Computed values

Compound  Symmetry  Theory  Result
PbBi  P4/mmm  r2SCAN  unit-cell volume (Z = 1) 63.40 Å³
Bi$_2$O$_2$Te  I4/mmm, tetragonal  PET-MAD-S 1.6 (machine-learned potential)  unit-cell volume (10 atoms) 203.2 Å³; volume per atom 20.32 Å³
Hf$_4$Nb$_4$MgIn  Cmmm, orthorhombic  r2SCAN  unit-cell volume 406.4 Å³; number of formula units Z 2
LaZnSi  P$\bar{6}$m2, hexagonal  PET-OMat-S (machine-learned potential)  unit-cell volume 67.92 Å³; number of formula units Z 1
Ni$_4$Pd$_{15}$Pt  P4/mmm, tetragonal  r2SCAN  unit-cell volume (20 atoms) 286.0 Å³
RbTi2(PO4)3  R-3c  r²SCAN, at 300 K with vibrations  unit-cell volume (hexagonal axes, 108 atoms) 1430 Å³; volume per atom 13.24 Å³
cubic ZnS  -  PBE  unit-cell volume 161.4 Å³; number of formula units Z 4
NaCl-type SrO  -  rigid-ion Morse (force field)  unit-cell volume 136.2 Å³; number of atoms in the cell 8
ErCoGe$_2$  Cmcm, orthorhombic  r2SCAN  unit-cell volume 274.4 Å³; number of formula units Z 4; volume per atom 17.15 Å³
CdHg$_5$Te$_6$  Pm, monoclinic  PET-OMat-S (machine-learned potential)  unit-cell volume 443.5 Å³; number of atoms in the cell 12
NbWB  Cmcm, orthorhombic  r²SCAN+SOC  unit-cell volume 154.9 Å³; number of formula units Z 4
CdSe  R3m, rhombohedral  revTPSS  unit-cell volume (hexagonal axes) 525.2 Å³; number of formula units Z 9